Computed values

formula & space group & method & result \\
\hline
Nb1 Pt6 V1 & P4/mmm & r²SCAN & cell volume (Z = 1) 122.7 Å³; volume per atom 15.34 Å³ \\
Cd1 Se3 Zn2 & P3m1 & Stillinger-Weber (force field) & cell volume (Z = 1) 145.8 Å³ \\
wakefieldite (YVO4) & - & SCAN & cell volume (24 atoms) 317.3 Å³ \\
O8 Pb5 Si1 Sn1 & Imm2 & MACE-MPA-0+D3(BJ) (machine-learned potential) & cell volume (Z = 2) 596.9 Å³; volume per atom 19.90 Å³ \\
Cs2RbK3At6 & Cm & HSE06 & cell volume 1315 Å³; number of atoms in the cell 24 \\
Fe2 Pb1 Rh4 Sn1 & Cmmm & PBEsol & cell volume 239.0 Å³; number of atoms in the cell 16 \\
Nb1 O6 Pb2 Zr1 & Fm-3m & PBE & cell volume (40 atoms) 565.8 Å³ \\
Sr4LaTe5 & I4/mmm & r²SCAN+rVV10 & cell volume 722.0 Å³; number of formula units Z 2 \\